At the r²SCAN level, Ge₂PtRuY in I4̄m2, no. 119 shows a states at Fermi level with spin-orbit coupling of 0.39 per eV per atom.
At the r²SCAN level, Al₅Ir in I4/mcm, no. 140 shows a states at Fermi level with spin-orbit coupling of 0.26 per eV per atom and a cohesive energy with spin-orbit coupling of 4.54 eV/atom.
At the r²SCAN level, RhTa₃ in Pm3̄n, no. 223 shows a states at Fermi level with spin-orbit coupling of 0.38 per eV per atom and a cohesive energy with spin-orbit coupling of 7.31 eV/atom.
According to r²SCAN, Pt₁₂Rh₃Zn in P4/mmm, no. 123 has a states at Fermi level with spin-orbit coupling of 1.18 per eV per atom and a cohesive energy with spin-orbit coupling of 5.04 eV/atom.
According to r2SCAN+rVV10, In₄IrS₂ in C2/m, no. 12 has a states at Fermi level with spin-orbit coupling of 0.15 per eV per atom.
At the r2SCAN+rVV10 level, Bi₂In₂La in Cmcm, no. 63 shows a states at Fermi level with spin-orbit coupling of 0.46 per eV per atom.
At the r²SCAN level, Fe₁₄GaIr in Cmmm, no. 65 shows a states at Fermi level with spin-orbit coupling of 0.51 per eV per atom.
According to r²SCAN, TaNb3W2Mo6 in Immm has a states at Fermi level with spin-orbit coupling of 0.45 per eV per atom.
At the r²SCAN level, GeSc₆Se₂Te₃ in C2/m, no. 12 shows a states at Fermi level with spin-orbit coupling of 0.50 per eV per atom.
At the r²SCAN level, Pt₄Sc₃Si₄ in Immm, no. 71 shows a states at Fermi level with spin-orbit coupling of 0.32 per eV per atom and a cohesive energy with spin-orbit coupling of 5.79 eV/atom.
At the r²SCAN level, InMg₂Sn₂ in Cmmm, no. 65 shows a states at Fermi level with spin-orbit coupling of 0.39 per eV per atom.
At the r2SCAN+U level, MnAlIrO6 in P-31c shows a states at Fermi level with spin-orbit coupling of 0.25 per eV per atom.